Computed values

- magnesium oxide (MgO): r2SCAN, of the electrons alone, at long wavelengths RI 1.731, n_max − n_min 0.000 [experimental value: refractive index 1.74 (at 589 nm)]
- rhombohedral Cs₂LiGaF₆ (space group R3m): r2SCAN, of the electrons alone, at long wavelengths RI 1.513, n_max − n_min 0.000
- orthorhombic LaBiS₃ (space group Pnma): r2SCAN, of the electrons alone, at long wavelengths RI 2.991, n_max − n_min 0.236
- Lu2O2Te (space group I4/mmm): r2SCAN, of the electrons alone, at long wavelengths RI 2.580, n_max − n_min 0.347
- LiBaCl3 (space group R-3c): r2SCAN, of the electrons alone, at long wavelengths RI 1.758, n_max − n_min 0.014
- 2H-CuScO2 (space group P63/mmc): r2SCAN, of the electrons alone RI 2.346, n_max − n_min 0.189
- orthorhombic LuGeF₇ (space group P2₁2₁2₁): r2SCAN, of the electrons alone, at long wavelengths RI 1.494, n_max − n_min 0.007
- Ca3(PO4)2 (space group R-3): r2SCAN, of the electrons alone, at long wavelengths RI 1.741, n_max − n_min 0.020 [experimental value: Ca3(PO4)2 (phase not stated): refractive index 1.629 (at 589 nm); Ca3(PO4)2 (α, P21/c): size of the birefringence 0.003]
- KNb(BO3)2 (space group R-3): r2SCAN, of the electrons alone, at long wavelengths RI 1.848, n_max − n_min 0.322
- orthorhombic LiSnAsTe (space group Pca2₁): r2SCAN, of the electrons alone, at long wavelengths RI 2.919, n_max − n_min 0.406
- monoclinic Ti₁₇O₂₄S₁₀ (space group C2): r2SCAN, of the electrons alone, at long wavelengths RI 2.726, n_max − n_min 0.772
- monoclinic Cs₂SrTa₂O₇ (space group C2/c): r2SCAN, of the electrons alone, at long wavelengths RI 1.694, n_max − n_min 0.016
- fluoroperovskite cesium calcium fluoride: r2SCAN, of the electrons alone, at long wavelengths RI 1.507, n_max − n_min 0.000
- trigonal NaCuTa₂N₄ (space group P3̄m1): r2SCAN, of the electrons alone, at long wavelengths RI 3.140, n_max − n_min 0.996
- tetragonal SrZnPF (space group P4/nmm): r2SCAN, of the electrons alone, at long wavelengths RI 2.498, n_max − n_min 0.596
- orthorhombic KHoTi₂O₆ (space group Pmn2₁): r2SCAN, of the electrons alone, at long wavelengths RI 2.382, n_max − n_min 0.100
- AgCa2YS4 (space group P2/m): r2SCAN, of the electrons alone, at long wavelengths RI 2.365, n_max − n_min 0.053
- orthorhombic CsBaF₃ (space group Cmcm): r2SCAN, of the electrons alone, at long wavelengths RI 1.483, n_max − n_min 0.027
- monoclinic Rb₂Hf₂O₅ (space group C2/m): r2SCAN, of the electrons alone, at long wavelengths RI 1.727, n_max − n_min 0.026
- triclinic LiBe₃GaS₅ (space group P1): r2SCAN, of the electrons alone RI 2.221, n_max − n_min 0.034
- Nb2BP2O10(PO4) (space group P1): r2SCAN, of the electrons alone, at long wavelengths RI 1.703, n_max − n_min 0.063
- monoclinic AcBiNb₂O₈ (space group C2): r2SCAN, of the electrons alone, at long wavelengths RI 2.268, n_max − n_min 0.144
- Sr2Ta2O7 (space group Cmc21): r2SCAN, of the electrons alone, at long wavelengths RI 2.031, n_max − n_min 0.082
- tetragonal CaB₂C₂ (space group I4/mcm): r2SCAN, of the electrons alone, at long wavelengths RI 3.500, n_max − n_min 0.865